- Bi₅SbWO₁₂ (No. 1): MACE-MPA-0 (machine-learned potential) unit cell volume (Z = 1) 300.3 Å³
- MnHPO₃ (No. 148): PBE+U unit cell volume (hexagonal axes, Z = 6) 480.2 Å³
- SrCeMnCrO₆ (No. 7): r²SCAN+U unit cell volume 234.2 Å³, number of atoms in the cell 20, volume per atom 11.71 Å³
- epsilon-dititanium nitride (No. 136): TM unit cell volume (Z = 2) 73.78 Å³
- Y-Pt-Ga compound Y₅PtGa₂ (No. 140): DFT-r2SCAN unit cell volume (32 atoms) 804.5 Å³
- lead osmium fluoride PbOsF₆ (No. 148): DFT-PBEsol unit cell volume (hexagonal axes, 24 atoms) 405.0 Å³
- Ge₂Sb₂S₅ (No. 8): DFT-r2SCAN unit cell volume (Z = 2) 448.2 Å³, volume per atom 24.90 Å³
- Nb-V-Ni-Sn compound NbVNi₂Sn₂ (No. 194): DFT-r2SCAN unit cell volume (Z = 2) 188.2 Å³
- InB₇N₈ (No. 8): PBE+D3(BJ) unit cell volume (Z = 2) 362.2 Å³
- scandium titanium oxide Sc₂Ti₂O₇ (No. 227): DFT-r2SCAN unit cell volume (88 atoms) 939.8 Å³, volume per atom 10.68 Å³
- Zr-Sc-Ru-Pt compound Zr₅ScRu₂Pt₄ (No. 107): DFT-r2SCAN unit cell volume (Z = 2) 433.5 Å³
- Co₃SnP₄O₁₆ (No. 6): PBE+U unit cell volume (Z = 1) 288.0 Å³
- Ru-Ir compound RuIr (No. 166): SCAN unit cell volume (hexagonal axes) 160.4 Å³, number of atoms in the cell 12, volume per atom 13.37 Å³
- lithium hexatitanate (No. 12): DFT-r2SCAN unit cell volume (42 atoms) 520.4 Å³
- In₄TeSeS₂ (No. 156): PBE+D3(BJ) unit cell volume (8 atoms) 232.3 Å³
- Sb₄S₃Te₂Se (No. 6): r²SCAN+D3(BJ) unit cell volume 565.6 Å³, number of atoms in the cell 20, volume per atom 28.28 Å³
- thallium palladium selenide TlPd₂Se₃ (No. 164): DFT-r2SCAN unit cell volume (Z = 2) 283.6 Å³
- ytterbium manganite (No. 62): r²SCAN+U unit cell volume (Z = 4) 219.0 Å³, volume per atom 10.95 Å³
- V8Ir (I4/mmm): DFT-r2SCAN unit cell volume (18 atoms) 238.2 Å³
- HgGaC₄N₄S₄ (No. 82): DFT-r2SCAN unit cell volume (28 atoms) 598.8 Å³
- Ag2SnSb (Fm-3m): DFT-r2SCAN unit cell volume 360.5 Å³, number of formula units Z 4
- rhodium metal (No. 63): PET-OMat-S (machine-learned potential) unit cell volume (16 atoms) 227.9 Å³
- Tl₂CdGeS₄ (No. 121): SevenNet-l3i5 (machine-learned potential) unit cell volume 421.3 Å³, number of atoms in the cell 16
- DyCd₂SbO₆ (No. 146): DFT-r2SCAN unit cell volume (hexagonal axes, 30 atoms) 394.8 Å³